* Ag2MgSnTe4 [I-42m, No. 121]: r²SCAN+rVV10 vib. free energy (50 K) 19 meV per atom, vib. free energy (100 K) 11 meV per atom, vib. free energy (200 K) -20 meV per atom, vib. free energy (298 K) -63 meV per atom, vib. free energy (600 K) -236 meV per atom, vib. free energy (1000 K) -527 meV per atom